* Mn$_{2}$Rh$_{3}$Ir$_{3}$ (Pmmm), recoil-free γ-ray resonance absorption by iridium-193: r2SCAN meta-GGA average Mössbauer isomer shift (IS) referenced to iridium metal 0.69 mm/s
* VMoIr6 (P-6m2), 193Ir Mössbauer spectrum: r2SCAN meta-GGA average Mössbauer isomer shift (IS) referenced to iridium metal 0.60 mm/s
* Ca$_{2}$Ir$_{3}$AgSn$_{4}$ (P-4m2), recoil-free γ-ray resonance absorption by iridium-193: r2SCAN meta-GGA average Mössbauer isomer shift (IS) referenced to iridium metal 0.13 mm/s
* Rh$_{3}$Ir$_{4}$Pt$_{2}$ (C2/m), recoil-free γ-ray resonance absorption by iridium-193: r2SCAN meta-GGA average Mössbauer isomer shift (IS) referenced to iridium metal 0.22 mm/s